Mn2FeCl6 [C2/m, no. 12] by r2SCAN+U -> cell volume (18 atoms) 428.0 Å³, volume per atom 23.78 Å³
Bi2Ge3Se6 [Cm, no. 8] by r2SCAN+D4 -> cell volume 569.6 Å³, number of atoms in the cell 22
Co5AgNi4 [P3m1] by PBEsol -> cell volume (Z = 1) 110.8 Å³
YTl2BiSe4 [P2/m, no. 10] by LAK -> cell volume 253.5 Å³, number of atoms in the cell 8
La2TiVO6 [P4/mmm] by MACE-MPA-0 (machine-learned potential) -> cell volume 124.3 Å³, number of atoms in the cell 10
Co2RhNi3Mg6 [Immm, no. 71] by vdW-DF-cx -> cell volume (Z = 2) 330.6 Å³, volume per atom 13.78 Å³
Sc2In3YN6 [P3m1] by SevenNet-l3i5 (machine-learned potential) -> cell volume 154.1 Å³, number of atoms in the cell 12
KTaAs2 [I-42d, no. 122] by PBEsol -> cell volume 532.1 Å³, number of atoms in the cell 16
wurtzite ZnSe [P63mc] by r²SCAN -> cell volume 90.30 Å³, number of atoms in the cell 4, volume per atom 22.57 Å³
Zr2NbPt [P4/mmm, no. 123] by r²SCAN -> cell volume 77.00 Å³, number of formula units Z 1
Fe5Al4 [I4/mmm, no. 139] by r²SCAN -> cell volume 232.7 Å³, number of atoms in the cell 18
CoNi2Ag [R-3m, no. 166] by PET-OMat-S (machine-learned potential) -> cell volume (hexagonal axes, 12 atoms) 151.3 Å³
WMn5Al2 [P4/mmm, no. 123] by r²SCAN -> cell volume 113.1 Å³, number of atoms in the cell 8
LiBiCl6 [P312] by PET-MAD-S 1.6 (machine-learned potential) -> cell volume 202.1 Å³, number of atoms in the cell 8, volume per atom 25.27 Å³
TiW3 [P4/mmm] by OFR2 -> cell volume 62.49 Å³, number of formula units Z 1, volume per atom 15.62 Å³
Pt3Tl4Bi2 [I4/mcm, no. 140] by r²SCAN -> cell volume (36 atoms) 884.2 Å³
ZrHf3Si4 [Pm] by PBE -> cell volume 138.9 Å³, number of atoms in the cell 8, volume per atom 17.36 Å³
CaCd4In [P6/mmm] by r²SCAN -> cell volume (Z = 1) 145.1 Å³, volume per atom 24.18 Å³
Ce2Rh6H [Fm-3m, no. 225] by r²SCAN -> cell volume (Z = 4) 532.8 Å³
KCuBr2Cl [I4/mcm, no. 140] by r2SCAN+rVV10 -> cell volume (Z = 4) 503.4 Å³
Th2SbTe [Fm-3m, no. 225] by r2SCAN+rVV10 -> cell volume 454.7 Å³, number of atoms in the cell 16, volume per atom 28.42 Å³
PSCl [Ama2] by r2SCAN+D4 -> cell volume 330.0 Å³, number of formula units Z 4
HfNi4Sn [F-43m, no. 216] by r²SCAN -> cell volume (24 atoms) 320.2 Å³
L12 Pt3Co by r²SCAN -> cell volume 57.97 Å³, number of atoms in the cell 4
Sr4Ag4AsPBi2 [P3m1] by r²SCAN -> cell volume 327.8 Å³, number of formula units Z 1
Pd3Ag [Pm-3m] by EAM (force field) -> cell volume (Z = 1) 60.68 Å³
TaB [Pnma] by r²SCAN -> cell volume 89.92 Å³, number of formula units Z 4
InGaPAs [I212121] by r²SCAN -> cell volume 385.6 Å³, number of formula units Z 4, volume per atom 24.10 Å³
Nb2C [P-3m1] by r²SCAN -> cell volume (Z = 1) 42.30 Å³
Fe2Co3 [P3m1, no. 156] by CHGNet 0.3.0 (machine-learned potential) -> cell volume (10 atoms) 109.0 Å³, volume per atom 10.90 Å³
LiAg3Ru2O6 [C2/m, no. 12] by r²SCAN -> cell volume (24 atoms) 293.9 Å³
MgCu3O4 [Pm, no. 6] by PBEsol -> cell volume 88.98 Å³, number of formula units Z 1